Computed values

Within r2SCAN, Ba1 Mg2 O3 [Immm, #71] is found to have a mean phonon frequency (Ba) of 104 cm-1, a mean phonon frequency (Mg) of 349 cm-1 and a mean phonon frequency (O) of 381 cm-1.
O6 Ti1 V1 Y2 [P21/c, #14] was studied in r2SCAN+U, where its volume equals 11.5 Å³/atom.
Within r2SCAN, La4YSc [Cmmm] is found to have a states at the Fermi level per eV per atom of its element (La 5d) of 0.98, a states at the Fermi level per eV per atom of its element (La 4f) of 0.11, a states at the Fermi level per eV per atom of its element (Y 4d) of 0.84 and a states at the Fermi level per eV per atom of its element (Sc 3d) of 0.89.
Within HSE06+SOC, valence-band holes in Ba3 Ca1 O6 Pd1 [R-3c, #167] is found to have a Seebeck coefficient at 300 K (doping 1e+18 per cm³) of 614 μV/K, a Seebeck coefficient at 300 K (doping 1e+19 per cm³) of 416 μV/K, a Seebeck coefficient at 300 K (doping 1e+20 per cm³) of 223 μV/K and a Seebeck coefficient at 300 K (doping 1e+21 per cm³) of 69 μV/K.
Pmc21 ScAlN2(010) [wurtzite (10-10)] on Cmce KO(110) was studied in r2SCAN+rVV10, where its work of separation equals 1.78 J/m², its shortest distance across equals 2.25 Å and its interface dipole equals 2.60 eV.
Within r2SCAN, P2 Sb1 Zr5 [I4/mcm, #140] is found to have a permittivity at 633 nm (ε1) of -1.5 and a permittivity at 633 nm (ε2) of 18.
Within HSE06, Bi2 Fe1 O6 Ti1 [C2/c, #15] is found to have a sizes of the largest moments within atomic spheres (Fe) of 3.46 μB.
Ce1 O8 Pa1 Si2 [I-4m2, #119] was studied in r2SCAN, where its volume equals 12.9 Å³/atom.
Within r2SCAN, In1 Sn4 V1 [P4/mcc, #124] is found to have a quadrupole coupling size (In) of 55.0 MHz, a highest NQR line (In) of 9.17 MHz, a field gradient Vzz (Sn) of -18.0 ×10²¹ V/m² and a field gradient's asymmetry (Sn) of 0.71.
Cu_Zn in wurtzite ZnSe was studied in r2SCAN with HSE06 band edges (remark: further charges may be stable), where its zero phonon line (electron capture at charge 0) equals 1.35 eV, its relaxation energy (electron capture at charge 0) equals 0.20 eV, its mean phonon energy (electron capture at charge 0) equals 21 meV, its lower bound on the Huang Rhys factor (electron capture at charge 0) equals 9.1, its classical barrier to nonradiative capture (electron capture at charge 0) equals 1.72 eV and its emission peak if radiative (electron capture at charge 0) equals 1.16 eV.
Within r2SCAN, amorphous 63.7Ga2O3·13.3In2O3·23SnO2 (remark: a learned potential made the glass) is found to have a static dielectric constant of 12.744.
Within r2SCAN+rVV10, Sn (100) in contact with YPO4 (100) (remark: this method failed a lab check: a work of adhesion's change between two substrates) is found to have a work of separation of 0.500 J/m², a work of adhesion (at most twice the metal's surface energy) of 0.502 J/m² and a contact angle of 98.9 degrees.
Au1 Ba1 P1 Rh1 [P4/nmm, #129] was studied in r2SCAN, where its mean Bader charge (Ba) equals 1.26 e, its mean Bader charge (Rh) equals -0.19 e, its mean Bader charge (Au) equals -0.49 e and its mean Bader charge (P) equals -0.58 e.
Within HSE06, Pb2CdBeSe4 [P3m1] is found to have a density of 5.916 g/cm³, a mean distance to the nearest neighbour of 2.608 Å, a lattice constant a of 4.133 Å, a lattice constant c of 16.16 Å and a mean distance from the Be site to its 4 nearest neighbours of 2.411 Å.
Within r2SCAN+rVV10, Ca2 Cs1 K1 Sb2 [P4mm, #99] (300 K) is found to have a median speed (heat carriers along the best direction) of 1.3 km/s and a median lifetime (heat carriers along the best direction) of 4.8 ps.
Within r2SCAN, the (0001) Ag1 Nd1 Pb1 surface [P63mc, #186] (half a plane of Nd termination above Pb) is found to have a work function of 2.66 eV.
As1 Er1 Pt1 [P63/mmc, #194] was studied in r2SCAN, where its volume equals 19.6 Å³/atom.
Li on Zn's site in stannite Cu2ZnGeSe4 [I-42m] (in the growth that favours it most) was studied in r2SCAN with HSE06 band edges, where its formation energy with Fermi level at valence band top (charge 0) equals 0.53 eV and its formation energy with Fermi level at valence band top (charge -1) equals 0.57 eV.
Ca3 Ga3 Ge1 Pd2 [P-62m, #189] was studied in r2SCAN, where its states at the Fermi level per eV per atom of its element (Ca 3d) equals 0.24, its states at the Fermi level per eV per atom of its element (Pd 4d) equals 0.11, its states at the Fermi level per eV per atom of its element (Ga 4s) equals 0.055, its states at the Fermi level per eV per atom of its element (Ga 4p) equals 0.32, its states at the Fermi level per eV per atom of its element (Ge 4s) equals 0.033 and its states at the Fermi level per eV per atom of its element (Ge 4p) equals 0.14.
Within r2SCAN, GaNbO4 [C2/m] (at 600 K) is found to have a frequency below which heat is carried (50%) of 69 cm-1 and a frequency below which heat is carried (90%) of 328 cm-1.
Within r2SCAN+rVV10, Ba1 Cu2 S1 Se3 Sn1 [P1, #1] is found to have a bulk over shear modulus of 2.10, a longitudinal sound speed of 3.43 km/s, a transverse sound speed of 1.85 km/s, a mean sound speed of 2.06 km/s, a Debye temperature of 208 K and a minimum lattice thermal conductivity of 0.46 W/(m K).
Gd2 O3 [R-3c, #167] (600 K) was studied in r2SCAN, where its cubic forces at classical thermal displacements percent of harmonic equals 22, its four phonon percent of heat carrying phonons scattering equals 7 and its tunnelling percent of conductivity equals 9.
Br6 Ni1 Pu1 [C2/m, #12] was studied in HSE06, where its sizes of the largest moments within atomic spheres (Pu) equals 4.14 μB and its sizes of the largest moments within atomic spheres (Ni) equals 1.65 μB.
Within r2SCAN, Co68Si20B12 metallic glass (remark: a learned potential made the glass; some cells are partly ordered) is found to have a harmonic heat capacity (500 K) of 0.501 J/(g K) and a harmonic heat capacity (600 K) of 0.509 J/(g K).
Within PBEsol, Al1 Sn1 [P-6m2, #187] is found to have a density of states within about 0.2 eV of the Fermi level of 0.535 states/eV per atom.
Within r2SCAN+rVV10 with HSE06 band edges, ML GaTe on a graphite electrode (remark: this method failed a lab check: a barrier's change between two contacts, against spectra) is found to have an electron barrier of 1.06 eV and a hole barrier of 1.063 eV.
Ce1 Cl6 Fe1 [C2/m, #12] was studied in HSE06, where its computed layer band gap equals 1.66 eV.
Within r2SCAN, Ba2 In1 O5 Y1 [Cmc21, #36] (600 K) is found to have a lattice thermal conductivity within one 100 nm grain (a) of 1.9 W/(m K), a lattice thermal conductivity within one 100 nm grain (b) of 1.1 W/(m K) and a lattice thermal conductivity within one 100 nm grain (c) of 0.90 W/(m K).
Cr1 Mn2 Na3 Te6 [C2/m, #12] was studied in r2SCAN+rVV10, where its sizes of spin moments (with spin-orbit coupling, Mn) equals 4.18 μB, its sizes of spin moments (with spin-orbit coupling, Cr) equals 3.20 μB and its net spin moment (with spin-orbit coupling) equals 11.17 μB per formula unit.
Within r2SCAN with HSE06 band edges, Bi_Ti in Bi12 O20 Ti1 [I23, #197] (remark: further charges may be stable) is found to have a transition level above valence band (+1/-1) of 1.39 eV and a transition level below conduction band (+1/-1) of 2.14 eV.
As measured, unstrained TiS2 (CdI2 type, P-3m1) has a band gap of 0.3 eV (single crystal). Within rMS-RPBEl, TiS2 [Pca21] (on the lattice of HfS2) is found to have a computed band gap of 0.59 eV.
Within r2SCAN with HSE06 band edges, Si_Ga in Ga2 O8 Si2 Sr1 [C2/c, #15] (frac. coords [0.13, 0.07, 0.88], Wyckoff symbol 8f) is found to have a unpaired electrons (charge +1) of 0.00 and a unpaired electrons (charge 0) of 1.